## TlVW₆ (space group P4/nmm)
r2SCAN results
conventional cell volume (Z = 2): 272.5 Å³
volume per atom: 17.03 Å³

## AlLaO₈Ta₂ (space group P2)
PBEsol results
volume of the conventional unit cell: 144.4 Å³
number of formula units Z: 1

## Ga₆LaPd₄ (space group P-6m2)
r2SCAN results
cell volume V (11 atoms): 189.8 Å³

## Co₂Fe₃Mn (space group P-3m1)
PET-OMat-S (machine-learned potential) results
volume of the unit cell (Z = 1): 67.31 Å³

## Ge₂O₈SiZr (space group Immm)
r2SCAN results
conventional cell volume (Z = 4): 470.7 Å³
volume per atom: 9.806 Å³

## AlGaLu₂O₆ (space group Cm)
SevenNet-l3i5 (machine-learned potential) results
unit cell volume: 240.6 Å³
number of atoms in the cell: 20

## CaGaLaO₄ (space group Cmc2₁)
r2SCAN results
unit cell volume (Z = 4): 358.1 Å³

## Al₃As₄Ga₅Sb₄ (space group Cm)
LDA results
cell volume: 801.5 Å³
number of formula units Z: 2
volume per atom: 25.05 Å³

## Al₂NiRu (space group P4/mmm)
PBEsol results
unit cell volume: 50.12 Å³
number of atoms in the cell: 4

## ClNa₃S (space group P6₃mc)
r2SCAN+rVV10 results
unit cell volume (10 atoms): 257.5 Å³

## Al₂GaMoSc₂ (space group C2/m)
PBEsol results
unit cell volume (12 atoms): 209.9 Å³

## Cu₂InMn (space group Fm-3m)
PBE results
volume of the unit cell (16 atoms): 238.9 Å³

## PbPo6Te2 (space group R-3)
r2SCAN results
unit cell volume (hexagonal axes, Z = 3): 973.6 Å³

## Ba4MnCuSi6 (space group Fmm2)
r2SCAN results
remark: not the ground state
unit cell volume (48 atoms): 1246 Å³
volume per atom: 25.97 Å³

## HfN₂Zn (space group P6₃mc)
r2SCAN results
unit cell volume: 96.48 Å³
number of formula units Z: 2
volume per atom: 12.06 Å³

## Ge (space group P43212)
GFN1-xTB (tight binding) results
unit cell volume: 268.3 Å³
number of atoms in the cell: 12
volume per atom: 22.36 Å³

## Nb4TaN5 (space group R-3m)
PBE results
unit cell volume (hexagonal axes, 30 atoms): 323.1 Å³

## BaAgAuIn (space group R3m)
r2SCAN results
cell volume (hexagonal axes, 12 atoms): 340.1 Å³

## Hf3Nb3Al2C4 (space group P-3m1)
PBE results
volume of the unit cell: 173.3 Å³
number of formula units Z: 1

## NaBSe2 (space group C2/m)
r2SCAN results
cell volume V: 425.3 Å³
number of atoms in the cell: 16

## cementite-type Pd₃Si
HSE06 results
volume of the conventional unit cell: 231.4 Å³
number of formula units Z: 4

## LiIO3 (space group P63)
PBEsol+D3 results
cell volume (Z = 2): 122.7 Å³

## CeRu₂Si₂ (space group I4/mmm)
PBEsol results
volume of the unit cell: 165.6 Å³
number of formula units Z: 2

## CuORb (space group Cmcm)
MACE-MPA-0 (machine-learned potential) results
volume of the conventional unit cell (12 atoms): 291.8 Å³